V4Mo (R-3m) (at 8 GPa) was studied in r2SCAN+SOC, where its mean density of states in a window of roughly ±0.2 eV centred on EF equals 1.307 states/eV per atom. Mg2GaN (#166) was studied in r2SCAN+SOC, where its mean density of states in a window of roughly ±0.2 eV centred on EF equals 0.240 states/eV per atom and its mean Fermi speed equals 6.432 10⁵ m/s. Within LDA, La2Si2Te (#166) is found to have a mean density of states in a window of roughly ±0.2 eV centred on EF of 0.366 states/eV per atom. Ti2Ir3Al (#123) was studied in r2SCAN, where its mean density of states in a window of roughly ±0.2 eV centred on EF equals 0.544 states/eV per atom, its shear modulus (VRH average) equals 113.8 GPa, its Young's modulus (Voigt–Reuss–Hill average) equals 296.0 GPa, its elastic constant C11 equals 460.6 GPa, its elastic constant C12 equals 116.2 GPa and its elastic constant C13 equals 171.3 GPa. Ca2AlO4 (#139) was studied in r2SCAN-L, where its mean density of states in a window of roughly ±0.2 eV centred on EF equals 0.923 states/eV per atom. dhcp Co (P63/mmc) was studied in LDA, where its mean density of states in a window of roughly ±0.2 eV centred on EF equals 0.940 states/eV per atom, its mean Fermi speed equals 3.120 10⁵ m/s, its spin polarisation of the electronic states near the Fermi level equals -61.14 % and its highest spin moment of any atom equals 1.605 μ_B. In the lab, Co (phase not stated) shows an ordered moment of 1.71 μB (for Co, net of 3d and 4s parts, neutron diffraction). Fe6SnSi (#123) (magnetic ordering: ferromagnetic) was studied in PBEsol, where its mean density of states in a window of roughly ±0.2 eV centred on EF equals 0.792 states/eV per atom, its spin polarisation of the electronic states near the Fermi level equals -28.24 % and its highest spin moment of any atom equals 2.612 μ_B. Within HSE06, Co5Cu (P-6m2) is found to have a mean density of states in a window of roughly ±0.2 eV centred on EF of 0.288 states/eV per atom, a spin polarisation of the electronic states near the Fermi level of -21.88 % and a highest spin moment of any atom of 2.096 μ_B. Within r2SCAN, BaAs2InS4 (#23) (constrained to the BaAu2InS4 lattice) is found to have a mean density of states in a window of roughly ±0.2 eV centred on EF of 0.249 states/eV per atom. Within r2SCAN, Sc4SnSe3 (#65) is found to have a mean density of states in a window of roughly ±0.2 eV centred on EF of 0.451 states/eV per atom, a shear modulus (VRH average) of 47.87 GPa, a Young's modulus (Voigt–Reuss–Hill average) of 119.2 GPa, a Poisson's ratio (Hill) of 0.245, a longitudinal sound speed in the polycrystalline material of 5.265 km/s and an aggregate shear-wave velocity VS of 3.058 km/s. Within HISS, LuPo (#194) is found to have a mean density of states in a window of roughly ±0.2 eV centred on EF of 0.510 states/eV per atom. Within MS-B86bl, MnFe3Co3 (Fmm2) is found to have a mean density of states in a window of roughly ±0.2 eV centred on EF of 0.661 states/eV per atom, a spin polarisation of the electronic states near the Fermi level of -22.37 % and a highest spin moment of any atom of 2.910 μ_B. ScVFe2 (#123) was studied in r2SCAN-L, where its mean density of states in a window of roughly ±0.2 eV centred on EF equals 0.540 states/eV per atom. Ta2NbW2Al4 (#12) was studied in PBEsol, where its mean density of states in a window of roughly ±0.2 eV centred on EF equals 0.485 states/eV per atom. Ba3GaO (#221) was studied in HSE06, where its mean density of states in a window of roughly ±0.2 eV centred on EF equals 0.803 states/eV per atom. Au3CuIn2 (#156) was studied in HISS, where its mean density of states in a window of roughly ±0.2 eV centred on EF equals 0.227 states/eV per atom. Pt6Ag2Zn (Fmmm) (+2.4% biaxial strain in the (001) plane) was studied in PBEsol, where its mean density of states in a window of roughly ±0.2 eV centred on EF equals 0.968 states/eV per atom, its strain energy equals 11.10 meV per atom and its average in-plane normal stress (+ tensile, − compressive) equals 4.605 GPa. Ti3W2Zn (#65) was studied in r2SCAN, where its mean density of states in a window of roughly ±0.2 eV centred on EF equals 0.910 states/eV per atom, its Drude plasma energy ħω_p averaged over directions equals 4.810 eV and its orientation-averaged ρλ product equals 8.589 10⁻¹⁶ Ω m². Within LDA, a BaAu2GaGe(100) slab (#129) (6.9 Å thin film) is found to have a mean density of states in a window of roughly ±0.2 eV centred on EF of 0.673 states/eV per atom. Within LDA, NaCl-type NpAs is found to have a mean density of states in a window of roughly ±0.2 eV centred on EF of 3.806 states/eV per atom, a mean Fermi speed of 0.803 10⁵ m/s, a spin polarisation of the electronic states near the Fermi level of 90.46 % and a highest spin moment of any atom of 3.272 μ_B. When it is measured, the ordered moment is 2.5 μB (NaCl type, single crystal, for Np, field-induced ferromagnetic state at 50 kOe, neutron diffraction). TaCr2 (#227) ([111] axis strained uniaxially by -2%) was studied in r2SCAN, where its mean density of states in a window of roughly ±0.2 eV centred on EF equals 0.852 states/eV per atom, its strain energy equals 4.379 meV per atom and its σ (uniaxial, tension positive) equals -5.101 GPa. Within r2SCAN, Hf4BO3 (#221) is found to have a mean density of states in a window of roughly ±0.2 eV centred on EF of 0.419 states/eV per atom. La5Ag4Sn (#123) (+3.38% [110]/[001] shear strain) was studied in r2SCAN+SOC, where its mean density of states in a window of roughly ±0.2 eV centred on EF equals 0.892 states/eV per atom. Within MS-B86bl, Ta3NbW2Cu2 (#25) is found to have a mean density of states in a window of roughly ±0.2 eV centred on EF of 0.854 states/eV per atom.